First-principles data

Calculations on orthorhombic Rb4Ag2BiSb (Amm2) with r²SCAN+rVV10 yield an E_form of -0.43 eV atom⁻¹.
Calculations on orthorhombic Ca3Al2N4 (P2_12_12_1) with HSE06 yield a computed bandgap of 3.35 eV.
With r²SCAN+rVV10, we obtain for SrY2O4 (Cmcm) a CBM effective mass of 0.71 m₀.
Calculations on monoclinic manganese tetrathiomolybdate (MnMoS4) (P2/m) with TM (remark: doubtful: it includes the strain energy of another functional's geometry) yield a formation energy referenced to the R-3m phases of MnS2 and MoS2 of 105.0 meV per atom.
Calculations on Ce3Os4Ge13 (P42mc) with r2SCAN yield a Ce-projected spin moment magnitude from a calculation with spin-orbit coupling of 0.56 μB.
With r²SCAN+rVV10 shifted to the HSE06 gap, we obtain for Li2PbThTe4 (P2/m) an index of refraction at 9° to the a-axis for a wavelength of 589 nm of 3.45, a b-axis refractive index at 589 nm of 3.73 and a 589 nm index of refraction with vibration direction nearly normal to (001) of 3.80.
Calculations on orthorhombic Ni6CuZn5 (Immm) with r2SCAN yield a Ni-3d N(EF) per eV per Ni atom of 0.32, a Cu-3d N(EF) per eV per Cu atom of 0.12 and a Zn-3d N(EF) per eV per Zn atom of 0.010.
With r²SCAN+rVV10, we obtain for BaYCuTe3 (Cmcm) a r.m.s. amplitude of vibration of barium parallel to the a axis at 298 K of 0.096 Å, a square root of the b-axis mean-square displacement of Ba at 298 K of 0.120 Å, a u_rms of Ba along c at 298 K of 0.142 Å, a r.m.s. amplitude of vibration of yttrium parallel to the a axis at 298 K of 0.099 Å, a square root of the b-axis mean-square displacement of Y at 298 K of 0.109 Å and a u_rms of Y along c at 298 K of 0.102 Å.
Calculations on rhombohedral Y2Cu2S3 (R-3m) with r2SCAN yield an incompressibility of 99 GPa.
With r2SCAN, we obtain for hexagonal MgTiB4 (P6/mmm) an average interband contribution to Im(ε) in the 800–2500 nm range of 17.
With r2SCAN, we obtain for a tetragonal Fe8Al(110) slab (I4/mmm) a r²SCAN adsorption energy of H of -0.76 eV, a r²SCAN adsorption energy of N of -1.50 eV and a hydrogen adsorption energy minus nitrogen adsorption energy with the r2SCAN meta-GGA functional of 0.735 eV.
With PBEsol, we obtain for the neutral nitrogen vacancy (site 2 of 3) in monoclinic Hf6NbC4N3 (Cm) (42-atom cell) a mean density of states in a window of roughly ±0.4 eV centred on EF of 0.221 states/eV per atom.
With r²SCAN+rVV10, we obtain for tetragonal Ag3InGa2Se6 (I-4) (at 300 K) a phononic part of the thermal conductivity of 0.47 W/m·K, a lattice thermal conductivity κ_pure of isotopically pure material of 0.47 W/m·K, a κ_lat (grain size 100 nm) of 0.45 W/m·K, a lattice component of thermal diffusivity of 0.30 mm²/s, a heat capacity at constant volume (Cv) of 1.55 MJ/(m³ K) and a specific-heat-weighted anharmonic phonon linewidth in percent of frequency of 6.7.
With LDA (VWN), we obtain for NiW (Pm-3m) (on the lattice of NiMn) a mean density of states in a window of roughly ±0.2 eV centred on EF of 1.213 states/eV per atom, an average Fermi velocity of 3.807 10⁵ m/s and a highest spin moment of any atom of 0.000 μB.
Calculations on monoclinic Rb2MgPa2Se6 (C2/m) with r²SCAN+rVV10 shifted to the HSE06 gap yield a computed onset energy in excess of the band gap Eg of 0.14 eV, an absorption threshold for vertical transitions at α = 10 μm⁻¹ of 4.40 eV, a direct absorption coefficient at 589 nm of 0.00 per μm and an ideal solar cell efficiency for a 0.5 μm thick absorber with direct absorption only of 12.5 %.
Calculations on tetragonal Sr4CuAuAs2 (I4mm) with HSE06 (remark: doubtful: it includes the strain energy of another functional's geometry) yield an energy measured from that of the P4/mmm ordering with an unlike-pair fraction of 100% of 55.39 meV per atom.